Computed values

DFT (r2SCAN) predicts that AlAg2Mg (No. 123) has a quadrupole asymmetry parameter for aluminum of 0.00, an unsigned quadrupole coupling constant (QCC) of Al of 1.52 MHz and a highest Al NQR frequency of 0.455 MHz.

DFT (r2SCAN) gives Hg3Na4CsF12 (No. 204) a density of states at the Fermi level of 0.76 per eV per atom.

r²SCAN+rVV10 predicts that KGe2Cl6 (No. 12) has a bandwidth of hyperbolic dispersion of 2.34 eV and an interband ε2 averaged over 800–2500 nm of 0.00.

hybrid DFT (HSE06) predicts that a missing Ta atom (VTa) in ferroelectric lithium metatantalate (No. 161) has a (3+/2+) charge transition level above the VBM of 1.03 eV and a (3+/2+) charge transition level below the CBM of 4.37 eV.

DFT (r2SCAN) gives Co3Hf2 (No. 64) an E_form of -0.22 eV per atom.

DFT (r2SCAN) gives ScMnRbS3 (No. 63) an electron effective mass of 1.70 m_0.

hybrid DFT (HSE06) gives InCuAgCl6 (No. 5) a max. abs. magnetic moment per Cu atom (within atomic spheres) of 0.69 μ_B.

DFT (PBEsol) predicts that BaPdSn2 (Cmcm) has a density of electronic states g(E) within roughly 0.2 eV on either side of the Fermi level of 0.350 states/eV per atom.

DFT (r2SCAN) gives BiTi3Te (No. 11) a density of states at the Fermi level of 0.58 per eV per atom.

DFT (PBEsol) gives a sheet of Re2S2SeTe (using the W2S2SeTe cell parameters) a computed Eg of 0.00 eV.

hybrid DFT (HSE06) gives FeNiMg30O32 (No. 123) a max. abs. magnetic moment per Fe atom (within atomic spheres) of 3.43 μ_B and a max. abs. magnetic moment per Ni atom (within atomic spheres) of 1.69 μ_B.

DFT (r2SCAN) gives Ni5Co6Lu5 (No. 44) an E_form of -0.28 eV per atom.

DFT (r2SCAN) gives B incorporated on the Si site (BSi) in a-La2Si2O7 (avg. over sites) (remark: the same calculation in HSE06 failed its lab check; a learned potential made the glass) a (0/1−) charge transition level above the VBM of 0.50 eV.

rVV10 gives Ge3SeS5 (No. 146) (using the Pt3SeS5 cell parameters) a wavenumber of the lowest-lying optical phonon at the Brillouin zone centre (negative if imaginary) of 87.21 cm-1.

DFT (r2SCAN) predicts that CNAS (NbAl3Ca3Si2O14) has a vibrational free energy at 50 K of 82 meV/atom, a vibrational free energy at 100 K of 81 meV/atom, a vibrational free energy at 200 K of 74 meV/atom, a vibrational free energy at 298 K of 60 meV/atom, a vibrational free energy at 600 K of -16 meV/atom and a vibrational free energy at 1000 K of -168 meV/atom.

When Mo3Al (Pm-3n) is measured, the density is 8.619 g/cm³ (X-ray). DFT (r2SCAN) gives A15 Mo3Al (Pm-3n) a volumetric expansion from zero-point vibrations relative to the static lattice of 0.33 % of volume, a mean atomic volume Vat (T = 300 K) of 15.22 Å^3/atom, a mass density at 300 K of 8.59 g/cc, a B_static of 235 GPa, a bulk modulus of elasticity at 0 K of 232 GPa and a bulk modulus of elasticity at 300 K of 229 GPa.